Calculated properties

La4Ti3O12 (R-3), (10-11) surface, ending in O over Ti, from the bulk band edges; DFT-HSE06; surface electron affinity (EA): 2.66 eV